At the r²SCAN level, the sodium lead chloride Na$_{4}$PbCl$_{6}$ (Cmcm) shows a lead electric field gradient (V$_{zz}$) of 15.0 ×10²¹ V/m² and an asymmetry parameter of the electric field gradient at Pb of 0.62.
At the r²SCAN level, the Y-Au-Zn-Al compound YAu$_{4}$Zn$_{2}$Al (R$\bar{3}$m) shows an aluminum electric field gradient (V$_{zz}$) of 0.83 ×10²¹ V/m², an asymmetry parameter of the electric field gradient at Al of 0.00, a magnitude of e²qQ/h at the Al site of 2.94 MHz and a frequency of the uppermost Al NQR line of 0.881 MHz.
At the r²SCAN level, Hf$_{8}$Zn$_{2}$C$_{3}$N$_{3}$ (P$\bar{3}$m1) shows a zinc electric field gradient (V$_{zz}$) of -11.3 ×10²¹ V/m², an asymmetry parameter of the electric field gradient at Zn of 0.00, a magnitude of e²qQ/h at the Zn site of 33.3 MHz and a frequency of the uppermost Zn NQR line of 10.0 MHz.
At the r²SCAN+rVV10 level, ordered GeTe$_{0.875}$Se$_{0.125}$ (R3m) shows a selenium electric field gradient (V$_{zz}$) of -7.73 ×10²¹ V/m² and an asymmetry parameter of the electric field gradient at Se of 0.00.
According to r²SCAN, the La-Pd-Au compound La$_{2}$Pd$_{15}$Au$_{2}$ (R$\bar{3}$m) has a lanthanum electric field gradient (V$_{zz}$) of 4.60 ×10²¹ V/m², an asymmetry parameter of the electric field gradient at La of 0.00, a magnitude of e²qQ/h at the La site of 22.9 MHz and a frequency of the uppermost La NQR line of 4.91 MHz.
At the r²SCAN level, Na$_{2}$GeTeO$_{6}$ (P$\bar{3}$1c) shows a sodium electric field gradient (V$_{zz}$) of -0.198 ×10²¹ V/m², an asymmetry parameter of the electric field gradient at Na of 0.00, a magnitude of e²qQ/h at the Na site of 0.498 MHz, a frequency of the uppermost Na NQR line of 0.249 MHz, a germanium electric field gradient (V$_{zz}$) of 0.83 ×10²¹ V/m² and an asymmetry parameter of the electric field gradient at Ge of 0.00.
At the r²SCAN level, MoPt2 (Immm) shows a molybdenum electric field gradient (V$_{zz}$) of 2.46 ×10²¹ V/m², an asymmetry parameter of the electric field gradient at Mo of 0.08, a magnitude of e²qQ/h at the Mo site of 1.31 MHz and a frequency of the uppermost Mo NQR line of 0.392 MHz.
According to r²SCAN, La5Ag2Bi (I4/mcm) has a silver electric field gradient (V$_{zz}$) of -3.62 ×10²¹ V/m², an asymmetry parameter of the electric field gradient at Ag of 0.74, a bismuth electric field gradient (V$_{zz}$) of -20.2 ×10²¹ V/m², an asymmetry parameter of the electric field gradient at Bi of 0.00, a magnitude of e²qQ/h at the Bi site of 206 MHz and a frequency of the uppermost Bi NQR line of 34.3 MHz.
At the r²SCAN+U level, YCu$_{3}$O$_{2}$(SeO$_{3}$)$_{2}$Cl (Pmmn) shows an yttrium electric field gradient (V$_{zz}$) of 3.69 ×10²¹ V/m², an asymmetry parameter of the electric field gradient at Y of 0.23, a selenium electric field gradient (V$_{zz}$) of -35.7 ×10²¹ V/m², an asymmetry parameter of the electric field gradient at Se of 0.02, a chlorine electric field gradient (V$_{zz}$) of -5.07 ×10²¹ V/m² and an asymmetry parameter of the electric field gradient at Cl of 0.07.
According to r²SCAN, the Sc-Mg-Au compound Sc$_{2}$MgAu (P4/mmm) has a scandium electric field gradient (V$_{zz}$) of -2.10 ×10²¹ V/m², an asymmetry parameter of the electric field gradient at Sc of 0.86, a magnitude of e²qQ/h at the Sc site of 11.2 MHz, a frequency of the uppermost Sc NQR line of 2.20 MHz, a magnesium electric field gradient (V$_{zz}$) of -1.20 ×10²¹ V/m² and an asymmetry parameter of the electric field gradient at Mg of 0.00.
At the r²SCAN+U level, Li$_{3}$Ni$_{3}$IO$_{8}$ (R$\bar{3}$m) shows a lithium electric field gradient (V$_{zz}$) of -0.119 ×10²¹ V/m², an asymmetry parameter of the electric field gradient at Li of 0.48, a magnitude of e²qQ/h at the Li site of 0.115 MHz, a frequency of the uppermost Li NQR line of 0.060 MHz, a nickel electric field gradient (V$_{zz}$) of -11.2 ×10²¹ V/m² and an asymmetry parameter of the electric field gradient at Ni of 0.03.
According to r²SCAN+rVV10, KBa3US6 (R-3c) has a potassium electric field gradient (V$_{zz}$) of -2.86 ×10²¹ V/m², an asymmetry parameter of the electric field gradient at K of 0.00, a magnitude of e²qQ/h at the K site of 4.16 MHz, a frequency of the uppermost K NQR line of 2.08 MHz, a barium electric field gradient (V$_{zz}$) of -7.77 ×10²¹ V/m² and an asymmetry parameter of the electric field gradient at Ba of 0.15.
According to r²SCAN, the plutonium molybdenum boride PuMoB$_{4}$ (Pbam) has a molybdenum electric field gradient (V$_{zz}$) of -3.61 ×10²¹ V/m², an asymmetry parameter of the electric field gradient at Mo of 0.39, a magnitude of e²qQ/h at the Mo site of 1.92 MHz and a frequency of the uppermost Mo NQR line of 0.560 MHz.
According to r²SCAN, the Y-Ni-Sn compound Y$_{3}$Ni$_{4}$Sn$_{2}$ (C2/m) has a tin electric field gradient (V$_{zz}$) of 9.10 ×10²¹ V/m² and an asymmetry parameter of the electric field gradient at Sn of 0.32.
At the r²SCAN level, the Ta-W compound Ta$_{3}$W (Cmmm) shows a tungsten electric field gradient (V$_{zz}$) of -7.10 ×10²¹ V/m² and an asymmetry parameter of the electric field gradient at W of 0.42.
According to r²SCAN+rVV10, C$_{16}$H$_{12}$ClNOS (P$\bar{1}$) has an oxygen electric field gradient (V$_{zz}$) of -13.9 ×10²¹ V/m², an asymmetry parameter of the electric field gradient at O of 0.40, a magnitude of e²qQ/h at the O site of 8.63 MHz, a frequency of the uppermost O NQR line of 2.52 MHz, a nitrogen electric field gradient (V$_{zz}$) of -6.76 ×10²¹ V/m² and an asymmetry parameter of the electric field gradient at N of 0.48.
According to r²SCAN+rVV10, the francium potassium telluride FrKTe$_{4}$ (P4/mmm) has a tellurium electric field gradient (V$_{zz}$) of -70.5 ×10²¹ V/m² and an asymmetry parameter of the electric field gradient at Te of 0.01.
According to r²SCAN, the Ba-Al-Bi compound Ba$_{5}$Al$_{5}$Bi (P$\bar{6}$m2) has a bismuth electric field gradient (V$_{zz}$) of -0.92 ×10²¹ V/m², an asymmetry parameter of the electric field gradient at Bi of 0.00, a magnitude of e²qQ/h at the Bi site of 9.36 MHz and a frequency of the uppermost Bi NQR line of 1.56 MHz.
At the r²SCAN level, SrPtGe3 (I4mm) shows a strontium electric field gradient (V$_{zz}$) of 1.48 ×10²¹ V/m², an asymmetry parameter of the electric field gradient at Sr of 0.00, a magnitude of e²qQ/h at the Sr site of 10.9 MHz and a frequency of the uppermost Sr NQR line of 1.82 MHz.
At the r²SCAN level, the rubidium thallium aluminum fluoride RbTl$_{2}$Al$_{3}$F$_{12}$ (R$\bar{3}$m) shows an aluminum electric field gradient (V$_{zz}$) of -2.66 ×10²¹ V/m², an asymmetry parameter of the electric field gradient at Al of 0.16, a magnitude of e²qQ/h at the Al site of 9.41 MHz and a frequency of the uppermost Al NQR line of 2.81 MHz.
At the r²SCAN level, the Sr-Rh-Zn compound Sr$_{3}$RhZn$_{2}$ (Pnma) shows a rhodium electric field gradient (V$_{zz}$) of 3.58 ×10²¹ V/m² and an asymmetry parameter of the electric field gradient at Rh of 0.36.
According to r²SCAN, ordered Cd$_{0.5}$Zn$_{0.5}$GeAs$_{2}$ (I$\bar{4}$) has an arsenic electric field gradient (V$_{zz}$) of -17.8 ×10²¹ V/m², an asymmetry parameter of the electric field gradient at As of 0.74, a magnitude of e²qQ/h at the As site of 134 MHz and a frequency of the uppermost As NQR line of 72.7 MHz.
At the r²SCAN+rVV10 level, VTe4 (P4/nbm) shows a vanadium electric field gradient (V$_{zz}$) of -1.52 ×10²¹ V/m², an asymmetry parameter of the electric field gradient at V of 0.00, a magnitude of e²qQ/h at the V site of 1.91 MHz, a frequency of the uppermost V NQR line of 0.410 MHz, a tellurium electric field gradient (V$_{zz}$) of 48.8 ×10²¹ V/m² and an asymmetry parameter of the electric field gradient at Te of 0.90.
According to r²SCAN+rVV10, C$_{8}$H$_{6}$F$_{3}$NO (P$\bar{1}$) has an oxygen electric field gradient (V$_{zz}$) of -13.5 ×10²¹ V/m², an asymmetry parameter of the electric field gradient at O of 0.52, a magnitude of e²qQ/h at the O site of 8.37 MHz, a frequency of the uppermost O NQR line of 2.40 MHz, a nitrogen electric field gradient (V$_{zz}$) of -5.87 ×10²¹ V/m² and an asymmetry parameter of the electric field gradient at N of 0.34.
According to r²SCAN+rVV10, Y$_{6}$PtAs$_{2}$Te$_{3}$ (C2/m) has an arsenic electric field gradient (V$_{zz}$) of 0.98 ×10²¹ V/m², an asymmetry parameter of the electric field gradient at As of 0.53, a magnitude of e²qQ/h at the As site of 7.35 MHz and a frequency of the uppermost As NQR line of 3.85 MHz.
According to r²SCAN+rVV10, ordered Hg$_{0.5}$Zn$_{0.5}$Se (R3m) has a zinc electric field gradient (V$_{zz}$) of -0.57 ×10²¹ V/m², an asymmetry parameter of the electric field gradient at Zn of 0.00, a magnitude of e²qQ/h at the Zn site of 1.67 MHz and a frequency of the uppermost Zn NQR line of 0.502 MHz.
At the r²SCAN+rVV10 level, RbCoCrTe3 (P21/m) shows a rubidium electric field gradient (V$_{zz}$) of -3.18 ×10²¹ V/m², an asymmetry parameter of the electric field gradient at Rb of 0.62, a magnitude of e²qQ/h at the Rb site of 10.3 MHz, a frequency of the uppermost Rb NQR line of 5.46 MHz, a cobalt electric field gradient (V$_{zz}$) of 2.88 ×10²¹ V/m² and an asymmetry parameter of the electric field gradient at Co of 0.43.
According to r²SCAN, L12 Pt$_{3}$Cd has a cadmium electric field gradient (V$_{zz}$) of 0.00 ×10²¹ V/m².
According to r²SCAN, the lithium gold chloride LiAuCl$_{4}$ (C2/c) has a lithium electric field gradient (V$_{zz}$) of -0.055 ×10²¹ V/m², a magnitude of e²qQ/h at the Li site of 0.053 MHz and a frequency of the uppermost Li NQR line of 0.027 MHz.
According to r²SCAN, U3Fe4Ge4 (Immm) has an iron electric field gradient (V$_{zz}$) of -4.15 ×10²¹ V/m² and an asymmetry parameter of the electric field gradient at Fe of 0.35.
At the r²SCAN level, PuWB4 (Pbam) shows a tungsten electric field gradient (V$_{zz}$) of -11.0 ×10²¹ V/m² and an asymmetry parameter of the electric field gradient at W of 0.22.
According to r²SCAN+U, the rubidium nickel indium fluoride Rb$_{2}$Ni$_{3}$InF$_{12}$ (R$\bar{3}$m) has a rubidium electric field gradient (V$_{zz}$) of -0.25 ×10²¹ V/m², an asymmetry parameter of the electric field gradient at Rb of 0.00, a magnitude of e²qQ/h at the Rb site of 0.806 MHz, a frequency of the uppermost Rb NQR line of 0.403 MHz, a nickel electric field gradient (V$_{zz}$) of -2.03 ×10²¹ V/m² and an asymmetry parameter of the electric field gradient at Ni of 0.21.